DFT results

BaFPZn in P4/nmm, Ni_Zn; HSE06 hybrid DFT; acceptor level (1-/0) above Ev: 0.79 eV; acceptor level (1-/0) below Ec: 0.44 eV
As₂Ba₃O₁₆P₄ in C2/c, Oᵢ; DD-RSH-CAM (remark: further charges may be stable); transition level (2-/0) above Ev: 4.61 eV; transition level (2-/0) below Ec: 3.78 eV
cubic O₃Sc₂ in Ia-3, Si_O; DD-RSH-CAM (remark: further charges may be stable); double acceptor level (2-/1-) above Ev: 5.92 eV; double acceptor level (2-/1-) below Ec: 1.37 eV
4H-CSi, nearest-neighbor Al_Si–Ge_Si pair; r2SCAN meta-GGA; acceptor level (1-/0) above Ev: 0.10 eV
HgCd2Te3 in Cmc21, Cd vacancy; r2SCAN+rVV10 with HSE06 band edges (remark: further charges may be stable); transition level (2-/0) above Ev: 0.32 eV; transition level (2-/0) below Ec: 0.75 eV
GaMg₂N₄P in Pmn2₁, Dy_Mg; r2SCAN with HSE06 band edges (remark: further charges may be stable; 4f levels left out); transition level (1-/1+) above Ev: 3.57 eV; transition level (1-/1+) below Ec: 0.48 eV
AgCd₂InSe₄ in I-42m, V_Ag; DD-RSH-CAM (remark: further charges may be stable); transition level (1-/1+) above Ev: 0.25 eV; transition level (1-/1+) below Ec: 1.39 eV
AgBi₃O₁₀P₂ in P1, Bi_Ag; r2SCAN with HSE06 band edges (remark: further charges may be stable); double donor level (1+/2+) above Ev: 2.61 eV; double donor level (1+/2+) below Ec: 1.12 eV
FSTb in P4/nmm, V_F; HSE06 hybrid DFT (remark: 4f levels left out); donor level (0/1+) above Ev: 2.15 eV; donor level (0/1+) below Ec: 0.02 eV
Bi₂O₆Te in P2₁/c, C_O, 4e Wyckoff site, (x, y, z) = (0.31, 0.15, 0.01); r2SCAN with HSE06 band edges; transition level (3+/4+) above Ev: 2.65 eV; transition level (3+/4+) below Ec: 2.27 eV; transition level (2-/1+) above Ev: 3.08 eV; transition level (2-/1+) below Ec: 1.83 eV
non-crystalline Al₂₈.₅₇Mg₁₄.₂₉O₅₇.₁₄, Agᵢ, mean value for the sites sampled; HSE06 hybrid DFT (remark: this method failed its lab check; a learned potential made the glass); double donor level (1+/2+) above Ev: 0.29 eV; double donor level (1+/2+) below Ec: 4.88 eV; donor level (0/1+) above Ev: 4.20 eV; donor level (0/1+) below Ec: 0.97 eV; acceptor level (1-/0) above Ev: 3.99 eV; acceptor level (1-/0) below Ec: 1.19 eV
pseudowollastonite (CaSiO3) in C2/c, interstitial H; DD-RSH-CAM; transition level (1-/1+) above Ev: 6.16 eV; transition level (1-/1+) below Ec: 2.77 eV
orthorhombic Sb₂Se₃ in Pnma, P_Sb, 4c site (0.03, 0.25, 0.17); DD-RSH-CAM (remark: further charges may be stable); transition level (0/2+) above Ev: 0.33 eV; transition level (0/2+) below Ec: 1.06 eV; transition level (2-/0) above Ev: 1.35 eV; transition level (2-/0) below Ec: 0.04 eV
InAsS4 in I-4, Si on As's site; r2SCAN+rVV10 with HSE06 band edges; acceptor level (1-/0) above Ev: 0.89 eV; acceptor level (1-/0) below Ec: 2.05 eV
Cd₃Se₄Zn in P-43m, V_Se; DD-RSH-CAM; transition level (0/2+) above Ev: 1.35 eV; transition level (0/2+) below Ec: 0.87 eV
GeSSe in P2₁/c, V_S; HSE06 hybrid DFT; transition level (0/2+) above Ev: 0.39 eV; transition level (0/2+) below Ec: 2.22 eV; acceptor level (1-/0) above Ev: 2.20 eV; acceptor level (1-/0) below Ec: 0.42 eV; double acceptor level (2-/1-) above Ev: 2.30 eV; double acceptor level (2-/1-) below Ec: 0.31 eV
hexagonal GaN, Feᵢ; HSE06 hybrid DFT (remark: further charges may be stable); triple donor level (2+/3+) above Ev: 0.19 eV; triple donor level (2+/3+) below Ec: 3.01 eV; double donor level (1+/2+) above Ev: 1.94 eV; double donor level (1+/2+) below Ec: 1.26 eV
Mg₃Nb₆O₁₁ in P-3m1, C_O, 3f position, fractional coordinates 0.5, 0, 0.5; r2SCAN with HSE06 band edges (remark: further charges may be stable); acceptor level (1-/0) above Ev: 0.77 eV; acceptor level (1-/0) below Ec: 0.46 eV; double acceptor level (2-/1-) above Ev: 1.07 eV
chalcopyrite As₂MgSi, As_Si; r2SCAN with HSE06 band edges; donor level (0/1+) above Ev: 1.19 eV; donor level (0/1+) below Ec: 0.62 eV; acceptor level (1-/0) above Ev: 1.62 eV; acceptor level (1-/0) below Ec: 0.19 eV
GaNOZn in Pca2₁, C_N; HSE06 hybrid DFT; donor level (0/1+) above Ev: 0.48 eV; donor level (0/1+) below Ec: 2.20 eV; acceptor level (1-/0) above Ev: 1.36 eV; acceptor level (1-/0) below Ec: 1.32 eV
Hf2TiS6 in C2/m, interstitial Hf; r2SCAN+rVV10 with HSE06 band edges (remark: further charges may be stable); transition level (3+/4+) above Ev: 1.23 eV; transition level (3+/4+) below Ec: 0.08 eV; triple donor level (2+/3+) above Ev: 1.26 eV; triple donor level (2+/3+) below Ec: 0.04 eV; double donor level (1+/2+) above Ev: 1.29 eV; double donor level (1+/2+) below Ec: 0.02 eV
double perovskite O₆SbSr₂Y, Si_Sb; HSE06 hybrid DFT; acceptor level (1-/0) above Ev: 1.31 eV; acceptor level (1-/0) below Ec: 4.46 eV
Zn4TeSe3 in P-43m, interstitial H; HSE06 hybrid DFT; transition level (1-/1+) above Ev: 1.34 eV; transition level (1-/1+) below Ec: 0.79 eV
half-Heusler AlGeLi, Geᵢ; HSE06 hybrid DFT (remark: further charges may be stable); double donor level (1+/2+) above Ev: 0.37 eV; double donor level (1+/2+) below Ec: 0.05 eV; donor level (0/1+) above Ev: 0.40 eV; donor level (0/1+) below Ec: 0.01 eV